DFT results

Crystal, Symmetry, System, Theory, Energy relative to the unstrained structure [meV/atom], Stress along the uniaxial loading direction (positive for tension) [GPa]
Rh₄Sn₃Pb₅, P4̄3m, "+2.4% [110] uniaxial strain, lateral dimensions fixed", r2SCAN, 4.545, 2.554